Computed values

orthorhombic La₃Ti₂O₄N₃ (space group Immm)
functional: DFT-r2SCAN
cell volume V: 319.4 Å³
number of atoms in the cell: 24

trigonal Ca₂Ni₅Zn₅ (space group P3̄m1)
functional: MACE-MPA-0 (machine-learned potential)
cell volume V: 185.2 Å³
number of atoms in the cell: 12

tetragonal MgZnO₂ (space group P4/nmm)
functional: MACE-MPA-0 (machine-learned potential)
cell volume V: 79.58 Å³
number of atoms in the cell: 8

tetragonal Y₂VAsO₈ (space group I4̄m2)
functional: WC
cell volume V: 317.0 Å³
number of atoms in the cell: 24

monoclinic Hg₂MnF₆ (space group C2/c)
functional: r2SCAN+U+rVV10
cell volume V: 487.8 Å³
number of formula units Z: 4
volume per atom: 13.55 Å³

Si3Ge2Sn (space group P3m1)
functional: DFT-PBEsol
cell volume V (Z = 2): 277.9 Å³

orthorhombic CdHgTe₂ (space group Pmc2₁)
functional: DFT-PBEsol
cell volume V (8 atoms): 276.8 Å³

tetragonal Zn₄SnSeTe₄ (space group P4mm)
functional: DFT-PBE
cell volume V: 285.5 Å³
number of atoms in the cell: 10
volume per atom: 28.55 Å³

monoclinic C₁₁H₁₅N₅O₆ (space group P2₁)
functional: r2SCAN+rVV10
cell volume V (74 atoms): 632.7 Å³
volume per atom: 8.550 Å³

tetragonal BeAl₂SiN₄ (space group I4̄2m)
functional: MS2
cell volume V (16 atoms): 151.2 Å³

monoclinic Al₃S₄ (space group C2/m)
functional: MACE-MPA-0 (machine-learned potential)
cell volume V (Z = 2): 241.4 Å³
volume per atom: 17.24 Å³

tetragonal Ti₃WC₄ (space group I4/mmm)
functional: DFT-r2SCAN
cell volume V (16 atoms): 161.6 Å³